Calculations on CoAl (P213) with PBE yield a unit cell volume (8 atoms) of 96.88 Å³.
Calculations on SrCrO2 (P4/mmm) with r2SCAN+U yield a unit cell volume (4 atoms) of 54.56 Å³.
Calculations on ZrSiO4 (F-43m) with r2SCAN yield a unit cell volume (24 atoms) of 560.5 Å³ and a volume per atom of 23.35 Å³.
With SevenNet-l3i5 (machine-learned potential), we obtain for MgYCoCu3 (R3m) a unit cell volume (hexagonal axes) of 275.4 Å³ and a number of atoms in the cell of 18.
Calculations on Mn6NiZnSn (Cm) with r2SCAN yield a unit cell volume of 262.8 Å³, a number of formula units Z of 2 and a volume per atom of 14.60 Å³.
With r2SCAN+rVV10, we obtain for PtSb2S4 (P-1) a unit cell volume of 168.5 Å³ and a number of formula units Z of 1.
With HSE06, we obtain for LiBeN (Pnma) a unit cell volume of 103.0 Å³ and a number of atoms in the cell of 12.
Calculations on HfMo5CN5 (P3m1) with r2SCAN+rVV10 yield a unit cell volume of 123.7 Å³ and a number of formula units Z of 1.
Calculations on AlNbSb2Cl2 (P2/m) with rev-vdW-DF2 yield a unit cell volume of 148.1 Å³ and a number of atoms in the cell of 6.
Calculations on karelianite (divanadium trioxide) with PBEsol yield a unit cell volume (hexagonal axes, Z = 6) of 281.9 Å³ and a volume per atom of 9.398 Å³.
With SevenNet-0 (machine-learned potential), we obtain for LiTiPb2O6 (I4/m) a unit cell volume of 241.1 Å³ and a number of formula units Z of 2.
With r2SCAN, we obtain for SrCoIrP2 (I-4m2) a unit cell volume of 175.5 Å³ and a number of formula units Z of 2.
With r2SCAN, we obtain for scandium digermanate (P21/c) a unit cell volume of 546.5 Å³ and a number of atoms in the cell of 44.
With r2SCAN, we obtain for AgLiIn2Se4 (I-4) a unit cell volume of 435.3 Å³ and a number of formula units Z of 2.
With r2SCAN, we obtain for CsBrF6 (R-3) a unit cell volume (hexagonal axes) of 430.8 Å³ and a number of atoms in the cell of 24.
Calculations on BaLaNi2P2 (P-3m1) with AM05 yield a unit cell volume (Z = 1) of 119.5 Å³.
With PBEsol, we obtain for MoCo8 (I4/mmm) a unit cell volume of 193.2 Å³, a number of formula units Z of 2 and a volume per atom of 10.74 Å³.
Calculations on Pd13Al2 (P-1) with r2SCAN yield a unit cell volume (15 atoms) of 220.8 Å³.
With r2SCAN+rVV10, we obtain for K2BaCl4 (I4/mmm) a unit cell volume (14 atoms) of 405.3 Å³.
Calculations on Rb2PbSnCl6 (P21/c) with r2SCAN+rVV10 yield a unit cell volume (20 atoms) of 637.8 Å³.
With r2SCAN+rVV10, we obtain for ScAlCO (R-3m) a unit cell volume (hexagonal axes) of 277.2 Å³ and a number of formula units Z of 6.
With r2SCAN+rVV10, we obtain for RbBiS2 (R-3m) a unit cell volume (hexagonal axes) of 340.1 Å³, a number of formula units Z of 3 and a volume per atom of 28.34 Å³.
Calculations on LiMgP (Pnma) with PET-OMAD-S (machine-learned potential) yield a unit cell volume (12 atoms) of 214.3 Å³.
Calculations on Ba2Zn3Al4Si (P-4m2) with r2SCAN yield a unit cell volume (Z = 1) of 221.0 Å³.